First-principles data

compound	space group	theory	result
gamma′-AlPt3	-	optB88-vdW	density of states within about 0.2 eV of the Fermi energy 0.716 states/eV per atom; average vF 3.784 10⁵ m/s
tetragonal Cd2LaPt2	I4/mmm	DFT (PBEsol)	density of states within about 0.2 eV of the Fermi energy 0.464 states/eV per atom; direction-averaged ωp 4.677 eV; in-plane Drude plasma frequency 4.469 eV; Drude plasma energy ħω_p along the c axis 5.066 eV; mean ρ0 × λ over crystal directions 14.74 10⁻¹⁶ Ω m²; ρλ perpendicular to the c-axis 15.96 10⁻¹⁶ Ω m²
Y2AuAg3	P4mm	AM05	density of states within about 0.2 eV of the Fermi energy 0.399 states/eV per atom
orthorhombic Cu2HgS2SnTe2	Fmm2	DFT-LDA	density of states within about 0.2 eV of the Fermi energy 0.114 states/eV per atom